First-principles data

Task: estimate the r²SCAN+rVV10 result for hafnium titanate (HfTiO$_4$) (Pmmn).
Answer: unit cell volume 124.3 Å³ and number of atoms in the cell 12

Task: estimate the r²SCAN result for hexagonal lanthanum chloride.
Answer: unit cell volume 216.1 Å³, number of formula units Z 2 and volume per atom 27.01 Å³

Task: estimate the r²SCAN+rVV10 result for RbCdCl3 (P4/mmm).
Answer: unit cell volume (5 atoms) 132.6 Å³

Task: estimate the r²SCAN result for AsSiTa (P3$_1$12).
Answer: unit cell volume 139.5 Å³, number of atoms in the cell 9 and volume per atom 15.50 Å³

Task: estimate the r²SCAN+D3(BJ) result for In2AlAs3 (P3m1).
Answer: unit cell volume 156.5 Å³ and number of atoms in the cell 6

Task: estimate the r²SCAN result for TiSiO4 (F-43m).
Answer: unit cell volume (24 atoms) 491.1 Å³

Q: What does r²SCAN give for FePt4Ni4 (I4/mmm)?
A: The unit cell volume (18 atoms) is 233.7 Å³.

Q: What does MACE-MPA-0 (machine-learned potential) give for α-cadmium sulfate (Pmn2$_1$)?
A: The unit cell volume (Z = 2) is 154.1 Å³ and the volume per atom is 12.84 Å³.

Task: estimate the SevenNet-0 (machine-learned potential) result for La$_2$RhSn$_4$ intermetallic (Amm2).
Answer: unit cell volume 380.1 Å³, number of atoms in the cell 14 and volume per atom 27.15 Å³

Q: What does r²SCAN give for PtNi$_5$ intermetallic (P$\bar{6}$m2)?
A: The unit cell volume is 70.11 Å³, the number of atoms in the cell is 6 and the volume per atom is 11.68 Å³.

Task: estimate the SevenNet-l3i5 (machine-learned potential) result for Pd$_2$SeTe (P$\bar{6}$m2).
Answer: unit cell volume (12 atoms) 296.8 Å³

Task: estimate the r²SCAN result for AsS$_4$Sc$_8$Se$_3$ (R$\bar{3}$m).
Answer: unit cell volume (hexagonal axes) 913.0 Å³ and number of atoms in the cell 48

Q: What does r²SCAN+rVV10 give for monoclinic potassium hexabromotellurate?
A: The unit cell volume (18 atoms) is 594.4 Å³.

Task: estimate the r²SCAN+U+rVV10 result for MnTcI6 (P312).
Answer: unit cell volume 288.2 Å³, number of atoms in the cell 8 and volume per atom 36.02 Å³

Q: What does WC give for Mg2Zn3CdO6 (P1)?
A: The unit cell volume (12 atoms) is 150.9 Å³.

Q: What does PBEsol give for CGe$_2$Sn$_3$ (I$\bar{4}$m2)?
A: The unit cell volume (Z = 2) is 285.3 Å³.

Task: estimate the PET-MAD-S 1.6+D3(BJ) (machine-learned potential) result for C$_5$GeSi$_4$ (I$\bar{4}$).
Answer: unit cell volume (20 atoms) 210.9 Å³

Task: estimate the LDA result for Br$_2$Cl$_2$CsCu$_2$Tl (C2).
Answer: unit cell volume (Z = 2) 455.7 Å³

Q: What does SCAN0 give for CdGaInSe$_2$Te$_2$ (C2)?
A: The unit cell volume (Z = 2) is 431.4 Å³.

Task: estimate the r²SCAN result for Ge$_3$PbSe$_3$Te (Cm).
Answer: unit cell volume 419.7 Å³ and number of formula units Z 2

Q: What does r²SCAN give for the scandium gold titanium oxide ScAuTi$_2$O$_6$ (I$\bar{4}$2m)?
A: The unit cell volume (20 atoms) is 218.4 Å³.

Task: estimate the PET-OMAD-S (machine-learned potential) result for the hafnium molybdenum nitride HfMoN$_2$ (P$\bar{6}$).
Answer: unit cell volume (Z = 3) 136.4 Å³

Task: estimate the PET-OMAD-S (machine-learned potential) result for the magnesium cadmium zinc oxide MgCdZn$_4$O$_6$ (P3m1).
Answer: unit cell volume (12 atoms) 149.7 Å³

Q: What does PBE+D3 give for the aluminum indium antimonide AlInSb$_2$ (F$\bar{4}$3m)?
A: The unit cell volume (64 atoms) is 2101 Å³.